[r2SCAN with spin–orbit coupling] AuNa2As (Cmcm, no. 63), electrons (remark: The undoped crystal's own electrons and holes change the coefficient by 10 μV/K or more up to 10¹⁸ per cm³ at 600 K and up to 10¹⁹ at 900 K, and the second set's often at heavier doping and lower temperature too. Those values hang on the gap, and on giving electrons and holes the same relaxation time. r2SCAN usually makes a gap too narrow. HSE06 gives these bands a gap of 0.69 eV): thermopower at 300 K for a doping level of 1e+18 cm⁻³ = -384 uV/K, thermopower at 300 K for a doping level of 1e+19 cm⁻³ = -200 uV/K, thermopower at 300 K for a doping level of 1e+20 cm⁻³ = -68 uV/K
[r2SCAN with spin–orbit coupling] ordered Mg0.5Cd0.5Se (Pmc21, no. 26), holes: thermopower at 300 K for a doping level of 1e+18 cm⁻³ = 557 uV/K, thermopower at 300 K for a doping level of 1e+19 cm⁻³ = 361 uV/K, thermopower at 300 K for a doping level of 1e+20 cm⁻³ = 180 uV/K, thermopower at 300 K for a doping level of 1e+21 cm⁻³ = 54 uV/K
[r2SCAN with spin–orbit coupling] Hg3Cs2Ge2S8 (P-1, no. 2), holes: thermopower at 300 K for a doping level of 1e+18 cm⁻³ = 618 uV/K, thermopower at 300 K for a doping level of 1e+19 cm⁻³ = 421 uV/K, thermopower at 300 K for a doping level of 1e+20 cm⁻³ = 236 uV/K, thermopower at 300 K for a doping level of 1e+21 cm⁻³ = 93 uV/K
[HSE06 with spin–orbit coupling] C6H6AgClN4O4 (P-1, no. 2), electrons: thermopower at 300 K for a doping level of 1e+18 cm⁻³ = -674 uV/K, thermopower at 300 K for a doping level of 1e+19 cm⁻³ = -476 uV/K, thermopower at 300 K for a doping level of 1e+20 cm⁻³ = -280 uV/K, thermopower at 300 K for a doping level of 1e+21 cm⁻³ = -93 uV/K
[HSE06 with spin–orbit coupling] SbAsTeSe2 (R3m, no. 160), holes: thermopower at 300 K for a doping level of 1e+18 cm⁻³ = 333 uV/K, thermopower at 300 K for a doping level of 1e+19 cm⁻³ = 197 uV/K, thermopower at 300 K for a doping level of 1e+20 cm⁻³ = 145 uV/K, thermopower at 300 K for a doping level of 1e+21 cm⁻³ = 39 uV/K
[HSE06 with spin–orbit coupling] ordered Cd0.5Zn0.5Te0.5Se0.5 (Cc, no. 9), electrons: thermopower at 300 K for a doping level of 1e+18 cm⁻³ = -221 uV/K, thermopower at 300 K for a doping level of 1e+19 cm⁻³ = -74 uV/K
[HSE06 with spin–orbit coupling] ZnRh2O4 (Fd-3m), holes: thermopower at 300 K for a doping level of 1e+18 cm⁻³ = 758 uV/K, thermopower at 300 K for a doping level of 1e+19 cm⁻³ = 560 uV/K, thermopower at 300 K for a doping level of 1e+20 cm⁻³ = 363 uV/K, thermopower at 300 K for a doping level of 1e+21 cm⁻³ = 177 uV/K
[HSE06 with spin–orbit coupling] Y2Ge2O7 (C2/m), electrons: thermopower at 300 K for a doping level of 1e+18 cm⁻³ = -391 uV/K, thermopower at 300 K for a doping level of 1e+19 cm⁻³ = -202 uV/K, thermopower at 300 K for a doping level of 1e+20 cm⁻³ = -63 uV/K
[r2SCAN with spin–orbit coupling] ordered Rb0.5Li0.5NH2 (Pnma, no. 62), holes: thermopower at 300 K for a doping level of 1e+18 cm⁻³ = 673 uV/K, thermopower at 300 K for a doping level of 1e+19 cm⁻³ = 475 uV/K, thermopower at 300 K for a doping level of 1e+20 cm⁻³ = 279 uV/K, thermopower at 300 K for a doping level of 1e+21 cm⁻³ = 96 uV/K
[r2SCAN with spin–orbit coupling] ordered CdSnSb1.5As0.5 (C2, no. 5), electrons (remark: The undoped crystal's own electrons and holes change the coefficient by 10 μV/K or more up to 10¹⁸ per cm³ at 300 K, up to 10¹⁸ at 600 K and up to 10¹⁹ at 900 K, and the second set's often at heavier doping and lower temperature too. Those values hang on the gap, and on giving electrons and holes the same relaxation time. r2SCAN usually makes a gap too narrow. HSE06 gives these bands a gap of 0.04 eV): thermopower at 300 K for a doping level of 1e+18 cm⁻³ = -94 uV/K, thermopower at 300 K for a doping level of 1e+19 cm⁻³ = -67 uV/K, thermopower at 300 K for a doping level of 1e+20 cm⁻³ = -56 uV/K
[HSE06 with spin–orbit coupling] CaF2 (Fm-3m), holes: thermopower at 300 K for a doping level of 1e+18 cm⁻³ = 748 uV/K, thermopower at 300 K for a doping level of 1e+19 cm⁻³ = 550 uV/K, thermopower at 300 K for a doping level of 1e+20 cm⁻³ = 354 uV/K, thermopower at 300 K for a doping level of 1e+21 cm⁻³ = 170 uV/K
[HSE06 with spin–orbit coupling] delta-Y2Si2O7 (Pnma, no. 62), electrons: thermopower at 300 K for a doping level of 1e+18 cm⁻³ = -396 uV/K, thermopower at 300 K for a doping level of 1e+19 cm⁻³ = -206 uV/K, thermopower at 300 K for a doping level of 1e+20 cm⁻³ = -66 uV/K